DFT results

Zn5Pd4Y2 (Fmmm, orthorhombic) was studied in r²SCAN, where its plasma frequency equals 3.73 eV, its rms Fermi velocity equals 4.51 ×10⁵ m/s, its resistivity times mean free path equals 18.1 ×10⁻¹⁶ Ω m², its lowest plasma frequency equals 3.05 eV, its highest plasma frequency equals 4.49 eV and its resistivity times mean free path along best axis equals 13.5 ×10⁻¹⁶ Ω m².
Al2Ga2Mg7 (C2/m, monoclinic) was studied in r²SCAN, where its plasma frequency equals 5.82 eV, its rms Fermi velocity equals 8.41 ×10⁵ m/s, its resistivity times mean free path equals 13.1 ×10⁻¹⁶ Ω m², its lowest plasma frequency equals 5.38 eV, its highest plasma frequency equals 6.25 eV and its resistivity times mean free path along best axis equals 11.8 ×10⁻¹⁶ Ω m².
Within r²SCAN, Sc4CS (C2/m, monoclinic) is found to have a plasma frequency of 2.28 eV, a rms Fermi velocity of 2.59 ×10⁵ m/s, a resistivity times mean free path of 25.3 ×10⁻¹⁶ Ω m², a lowest plasma frequency of 2.18 eV, a highest plasma frequency of 2.36 eV and a resistivity times mean free path along best axis of 23.1 ×10⁻¹⁶ Ω m².
GaRuMnMg (F-43m, cubic) was studied in r²SCAN, where its plasma frequency equals 4.34 eV, its rms Fermi velocity equals 6.09 ×10⁵ m/s and its resistivity times mean free path equals 16.2 ×10⁻¹⁶ Ω m².
Al4Ga3PdLa2 (P-4m2, tetragonal) was studied in r²SCAN, where its plasma frequency equals 2.74 eV, its rms Fermi velocity equals 4.15 ×10⁵ m/s, its resistivity times mean free path equals 30.0 ×10⁻¹⁶ Ω m², its lowest plasma frequency equals 1.90 eV, its highest plasma frequency equals 3.08 eV and its resistivity times mean free path along best axis equals 24.6 ×10⁻¹⁶ Ω m².
Within r²SCAN, UCo4B (P6/mmm) is found to have a plasma frequency of 3.22 eV, a rms Fermi velocity of 2.14 ×10⁵ m/s, a resistivity times mean free path of 12.8 ×10⁻¹⁶ Ω m², a lowest plasma frequency of 2.71 eV, a highest plasma frequency of 4.04 eV and a resistivity times mean free path along best axis of 11.1 ×10⁻¹⁶ Ω m².
Within r²SCAN, La4Ni2Ag (Cmcm) is found to have a plasma frequency of 2.41 eV, a rms Fermi velocity of 2.86 ×10⁵ m/s, a resistivity times mean free path of 26.2 ×10⁻¹⁶ Ω m², a lowest plasma frequency of 1.96 eV, a highest plasma frequency of 2.81 eV and a resistivity times mean free path along best axis of 19.7 ×10⁻¹⁶ Ω m².
IrAc4Br5 (Immm, orthorhombic) was studied in r2SCAN+rVV10, where its plasma frequency equals 2.02 eV, its rms Fermi velocity equals 3.81 ×10⁵ m/s, its resistivity times mean free path equals 50.2 ×10⁻¹⁶ Ω m², its lowest plasma frequency equals 0.65 eV, its highest plasma frequency equals 3.32 eV and its resistivity times mean free path along best axis equals 19.1 ×10⁻¹⁶ Ω m².